Simulation summary

Crystal, Symmetry, Method, Result
ReIr3, P63/mmc, HSE06, unit cell volume 112.3 Å³; number of formula units Z 2
Y3Mg3IrCuZn, P-6, r2SCAN, unit cell volume 194.4 Å³; number of formula units Z 1
pyrite-type CuSe2, -, r2SCAN, unit cell volume 230.6 Å³; number of formula units Z 4; volume per atom 19.22 Å³
Tm3Fe2Ge3, Cmcm, PBE, unit cell volume 598.4 Å³; number of atoms in the cell 32
HfZr3S8, R-3m, SevenNet-0 (machine-learned potential), "unit cell volume (hexagonal axes, 36 atoms) 735.4 Å³"
Ti2Si2CrC5, P3m1, PET-OMat-S (machine-learned potential), unit cell volume (10 atoms) 117.5 Å³
CdSbS2Br, C2/m, r2SCAN, unit cell volume 504.4 Å³; number of atoms in the cell 20
CuMnTe2, I-42d, r2SCAN+rVV10, unit cell volume (16 atoms) 436.2 Å³; volume per atom 27.26 Å³
UMnC2, Pnma, r2SCAN, unit cell volume (Z = 4) 188.0 Å³; volume per atom 11.75 Å³
ZnTe, -, r2SCAN, unit cell volume 228.6 Å³; number of formula units Z 4
Al5P3As2, R3m, PET-OMat-S (machine-learned potential), unit cell volume (hexagonal axes) 657.0 Å³; number of atoms in the cell 30
Sc3RuGa2Zn3, P-62m, PET-OMat-S (machine-learned potential), unit cell volume 158.9 Å³; number of atoms in the cell 9; volume per atom 17.65 Å³
ZrTi2N, P63/mmc, r2SCAN, unit cell volume 120.0 Å³; number of atoms in the cell 8; volume per atom 15.00 Å³
MgHg3Se4, Pm, MACE-MPA-0 (machine-learned potential), unit cell volume 240.4 Å³; number of formula units Z 1; volume per atom 30.04 Å³
ScIn3Si4O14, R-3m, PBEsol, "unit cell volume (hexagonal axes, Z = 3) 626.9 Å³"
Zn3BiFeO6, Cm, PBE+U, unit cell volume 292.4 Å³; number of formula units Z 2; volume per atom 13.29 Å³
Mo2InGaO8, C2, r2SCAN, unit cell volume 263.9 Å³; number of atoms in the cell 24
HoAs2O4I, P4/mmm, PBEsol, unit cell volume 120.2 Å³; number of atoms in the cell 8
SnGe2O6, C222, PBE, unit cell volume 338.0 Å³; number of atoms in the cell 18
ZnSe, -, PBEsol, unit cell volume (Z = 4) 178.4 Å³
Ag9Ge2O8(NO3), P1, r2SCAN, unit cell volume (Z = 1) 331.7 Å³
FeAs2O6, P-31m, HSE06, unit cell volume (Z = 1) 91.26 Å³
InTa3Bi5, P6/mmm, r2SCAN, unit cell volume (Z = 1) 263.8 Å³; volume per atom 29.32 Å³
BaCdPt, P4/nmm, r2SCAN, unit cell volume 164.2 Å³; number of formula units Z 2